Calculations on electrons in HfCuGe [I4/mmm] with r2SCAN + spin-orbit coupling (remark: The undoped crystal's own electrons and holes change the coefficient by 10 μV/K or more up to 10²¹ per cm³ at 300 K, up to 10²¹ at 600 K and up to 10²¹ at 900 K, and the second set's often at heavier doping and lower temperature too. Those values, of which some even have their sign reversed, hang on the overlap, and on giving electrons and holes the same relaxation time. HSE06 gives these bands no gap) yield a thermopower S with 1e+18 carriers/cm³ at 300 K of 0 μV K⁻¹, a thermopower S with 1e+19 carriers/cm³ at 300 K of 0 μV K⁻¹, a thermopower S with 1e+20 carriers/cm³ at 300 K of 0 μV K⁻¹ and a thermopower S with 1e+21 carriers/cm³ at 300 K of 0 μV K⁻¹.
Calculations on an O vacancy adjacent to an O vacancy in zircon (ZrSiO₄) with DFT-HSE06 (remark: shallow levels aren't counted) yield a q_max (most positive stable charge) of 4 e and a lowest stable q of -3 e.
Calculations on HoOs2 [P63/mmc] with DFT-r2SCAN yield a reflectance (λ = 450 nm) of 57 %, a reflectance (λ = 550 nm) of 62 %, a reflectance (λ = 633 nm) of 63 % and a reflectance (λ = 650 nm) of 63 %.
With r2SCAN+rVV10, we obtain for a-In–Ge–As–Se (16 at.% In, 19 at.% Ge, 5 at.% As and 60 at.% Se) (remark: a learned potential made the glass; this method failed its lab check; its conductivities tend to be low) an Allen-Feldman thermal conductivity at 300 K of 0.176 W m⁻¹ K⁻¹ and a 300 K thermal diffusivity of 0.127 mm²/s.
With r2SCAN+rVV10, we obtain for C22H17As [P21] an E above hull of 193 meV per atom, an atomisation energy per atom of 5.25 eV per atom and a mass per unit volume of 1.52 g cm⁻³.
With r2SCAN+rVV10, we obtain for InAlS₃ [Cmc2₁, no. 36] a max. phonon frequency of 524 1/cm, a highest LO phonon frequency at Γ of 524 1/cm, a mean phonon frequency of 238 1/cm, a Debye temperature from the first moment of the phonon density of states of 457 K, a largest phonon DOS gap of 28 1/cm and an energy of zero-point lattice vibrations of 44.3 meV per atom.
Calculations on L11 silver antimony telluride with r2SCAN+rVV10 yield a principal component of the electric field gradient at the tellurium site of 1.09 ×10²¹ V/m² and an electric field gradient asymmetry η at the tellurium nucleus of 0.00.
With OFR2, we obtain for Ti₃Pd₂PtGe₂Si [Amm2, no. 38] (uniaxially strained by +1% along [001]) a mean density of states in a window of roughly ±0.2 eV centred on E_F of 0.518 states/eV per atom.